Computed values

GaHf2 (I4/mmm, #139) was studied in PET-OMAD-S (machine-learned potential), where its lowest optical phonon at the zone centre (negative if imaginary) equals 127.4 cm⁻¹.